Al₄As₂Se₃ in No. 166; r2SCAN+rVV10; unit-cell volume (hexagonal axes): 602.6 Å³; number of atoms in the cell: 27; volume per atom: 22.32 Å³
Na2BePbP2 in P3m1; PET-OMAD-S (machine-learned potential); unit-cell volume (6 atoms): 128.3 Å³
BaCaS₂O₈ in No. 148; MACE-MPA-0 (machine-learned potential); unit-cell volume (hexagonal axes): 526.1 Å³; number of formula units Z: 3
Y₁₂Fe₂Ni₂CuPb in No. 71; r²SCAN; unit-cell volume (36 atoms): 917.6 Å³
ordered ZnGa₀.₅Al₁.₅O₄ in No. 8; SevenNet-l3i5 (machine-learned potential); unit-cell volume (28 atoms): 290.0 Å³
CaMnCoAs₂ in No. 8; r²SCAN; unit-cell volume: 200.8 Å³; number of atoms in the cell: 10
NaSrCoH₆ in No. 216; r²SCAN; unit-cell volume: 377.6 Å³; number of atoms in the cell: 36
VPd₂ in No. 71; r²SCAN; unit-cell volume (6 atoms): 86.58 Å³
GaAl2N3 in I-4m2; PET-OMat-S (machine-learned potential); unit-cell volume: 132.1 Å³; number of formula units Z: 2
ScCuRhSi₂ in No. 119; SevenNet-l3i5 (machine-learned potential); unit-cell volume: 151.5 Å³; number of atoms in the cell: 10
HfMoCo₂Si₂ in No. 36; r2SCAN+rVV10; unit-cell volume (Z = 4): 306.2 Å³; volume per atom: 12.76 Å³
ordered InP₀.₅As₀.₅ in No. 156; LDA; unit-cell volume: 103.3 Å³; number of atoms in the cell: 4
Sc₂RhPd in No. 123; HSE; unit-cell volume (4 atoms): 68.82 Å³; volume per atom: 17.20 Å³
TiGaF₆ in No. 148; GGA-PBEsol; unit-cell volume (hexagonal axes): 304.7 Å³; number of atoms in the cell: 24
CoNiSi₄ in No. 166; GGA-PBEsol; unit-cell volume (hexagonal axes): 227.7 Å³; number of formula units Z: 3
C₂H₄Sb₄ in No. 9; rVV10; unit-cell volume (Z = 4): 803.2 Å³